BaFeSb2 [I4/mmm] | DFT-r2SCAN | density 6.12 g/cm³ | cohesive energy 3.53 eV/atom | states at Fermi level 0.083 per eV per atom
BaPd3Si5 [P2_1/m] | DFT-r2SCAN | density 5.69 g/cm³ | energy above competing phases 42 meV/atom | cohesive energy 4.69 eV/atom | states at Fermi level 0.24 per eV per atom